Nb6PtAu (Pm-3) was studied in r2SCAN, where its electric field gradient (EFG) Vzz at niobium nuclei equals 7.50 ×10²¹ V/m², its Nb quadrupolar asymmetry parameter ηQ equals 0.41, its magnitude of the Nb quadrupole coupling constant equals 58.1 MHz, its Nb NQR frequency ν_NQR (highest line) equals 9.54 MHz, its electric field gradient (EFG) Vzz at platinum nuclei equals 0.00 ×10²¹ V/m² and its electric field gradient (EFG) Vzz at gold nuclei equals 0.00 ×10²¹ V/m².

monoclinic C18H12CoN2S2 (P2_1/c, monoclinic) was studied in r2SCAN+rVV10, where its electric field gradient (EFG) Vzz at nitrogen nuclei equals -6.58 ×10²¹ V/m², its N quadrupolar asymmetry parameter ηQ equals 0.10, its magnitude of the N quadrupole coupling constant equals 3.25 MHz, its N NQR frequency ν_NQR (highest line) equals 2.52 MHz, its electric field gradient (EFG) Vzz at cobalt nuclei equals -15.8 ×10²¹ V/m² and its Co quadrupolar asymmetry parameter ηQ equals 0.61.

Within r2SCAN, La2MgRh3Si4 (P-4m2) is found to have an electric field gradient (EFG) Vzz at lanthanum nuclei of 6.57 ×10²¹ V/m², a La quadrupolar asymmetry parameter ηQ of 0.48, a magnitude of the La quadrupole coupling constant of 32.7 MHz, a La NQR frequency ν_NQR (highest line) of 6.84 MHz, an electric field gradient (EFG) Vzz at magnesium nuclei of 0.10 ×10²¹ V/m² and a Mg quadrupolar asymmetry parameter ηQ of 0.00.

monoclinic InRhCl6 (C2, monoclinic) was studied in r2SCAN+rVV10, where its electric field gradient (EFG) Vzz at indium nuclei equals 3.28 ×10²¹ V/m², its In quadrupolar asymmetry parameter ηQ equals 0.23, its magnitude of the In quadrupole coupling constant equals 61.3 MHz, its In NQR frequency ν_NQR (highest line) equals 10.2 MHz, its electric field gradient (EFG) Vzz at rhodium nuclei equals -0.53 ×10²¹ V/m² and its Rh quadrupolar asymmetry parameter ηQ equals 0.51.

Within r2SCAN, monoclinic Ba3Sr2Au4 (C2/m, monoclinic) is found to have an electric field gradient (EFG) Vzz at strontium nuclei of -2.48 ×10²¹ V/m², a Sr quadrupolar asymmetry parameter ηQ of 0.39, a magnitude of the Sr quadrupole coupling constant of 18.3 MHz and a Sr NQR frequency ν_NQR (highest line) of 3.01 MHz.

monoclinic Ag2ZrF6 (C2/c, monoclinic) was studied in r2SCAN, where its electric field gradient (EFG) Vzz at silver nuclei equals 5.62 ×10²¹ V/m², its Ag quadrupolar asymmetry parameter ηQ equals 0.38, its electric field gradient (EFG) Vzz at zirconium nuclei equals 9.37 ×10²¹ V/m², its Zr quadrupolar asymmetry parameter ηQ equals 0.77, its magnitude of the Zr quadrupole coupling constant equals 39.9 MHz and its Zr NQR frequency ν_NQR (highest line) equals 11.0 MHz.

Within r2SCAN, monoclinic La2NpTaN6 (P2_1/c, monoclinic) is found to have an electric field gradient (EFG) Vzz at lanthanum nuclei of -10.2 ×10²¹ V/m², a La quadrupolar asymmetry parameter ηQ of 0.25, a magnitude of the La quadrupole coupling constant of 50.9 MHz, a La NQR frequency ν_NQR (highest line) of 10.8 MHz, an electric field gradient (EFG) Vzz at tantalum nuclei of -6.02 ×10²¹ V/m² and a Ta quadrupolar asymmetry parameter ηQ of 0.79.

Within r2SCAN+rVV10, orthorhombic antimony sulfoiodide (Pnma, orthorhombic) is found to have an electric field gradient (EFG) Vzz at antimony nuclei of -17.0 ×10²¹ V/m², a Sb quadrupolar asymmetry parameter ηQ of 0.16, a magnitude of the Sb quadrupole coupling constant of 223 MHz, a Sb NQR frequency ν_NQR (highest line) of 66.4 MHz, an electric field gradient (EFG) Vzz at sulfur nuclei of -5.73 ×10²¹ V/m² and a S quadrupolar asymmetry parameter ηQ of 0.86.

Within r2SCAN, LaPd2SiP (I4mm) is found to have an electric field gradient (EFG) Vzz at phosphorus nuclei of 3.81 ×10²¹ V/m² and a P quadrupolar asymmetry parameter ηQ of 0.00.

Within r2SCAN+U+rVV10, TlNiVBr6 (C2) is found to have an electric field gradient (EFG) Vzz at vanadium nuclei of -6.20 ×10²¹ V/m², a V quadrupolar asymmetry parameter ηQ of 0.94, a magnitude of the V quadrupole coupling constant of 7.79 MHz and a V NQR frequency ν_NQR (highest line) of 1.51 MHz.

orthorhombic KNa2AlP2 (Ibam, orthorhombic) was studied in r2SCAN+rVV10, where its electric field gradient (EFG) Vzz at phosphorus nuclei equals -2.90 ×10²¹ V/m² and its P quadrupolar asymmetry parameter ηQ equals 0.20.

monoclinic V2MoO8 (Cm, monoclinic) was studied in r2SCAN+rVV10, where its electric field gradient (EFG) Vzz at molybdenum nuclei equals 14.1 ×10²¹ V/m², its Mo quadrupolar asymmetry parameter ηQ equals 0.15, its magnitude of the Mo quadrupole coupling constant equals 7.50 MHz and its Mo NQR frequency ν_NQR (highest line) equals 2.24 MHz.

orthorhombic Sc2FeIrGa4 (Amm2, orthorhombic) was studied in r2SCAN, where its electric field gradient (EFG) Vzz at iron nuclei equals 5.87 ×10²¹ V/m² and its Fe quadrupolar asymmetry parameter ηQ equals 0.36.

Within r2SCAN+rVV10, monoclinic Ag3SnCl7 (Cm, monoclinic) is found to have an electric field gradient (EFG) Vzz at tin nuclei of 1.65 ×10²¹ V/m² and a Sn quadrupolar asymmetry parameter ηQ of 0.31.

Within r2SCAN, orthorhombic La3Mg2Pd2Si4 (Immm, orthorhombic) is found to have an electric field gradient (EFG) Vzz at magnesium nuclei of -0.60 ×10²¹ V/m², a Mg quadrupolar asymmetry parameter ηQ of 0.13, a magnitude of the Mg quadrupole coupling constant of 2.90 MHz, a Mg NQR frequency ν_NQR (highest line) of 0.868 MHz, an electric field gradient (EFG) Vzz at palladium nuclei of 15.3 ×10²¹ V/m² and a Pd quadrupolar asymmetry parameter ηQ of 0.02.

Within r2SCAN, rhombohedral Cs2(PF6)I (R-3m, rhombohedral) is found to have an electric field gradient (EFG) Vzz at iodine nuclei of -2.72 ×10²¹ V/m², an I quadrupolar asymmetry parameter ηQ of 0.00, a magnitude of the I quadrupole coupling constant of 45.2 MHz and an I NQR frequency ν_NQR (highest line) of 13.6 MHz.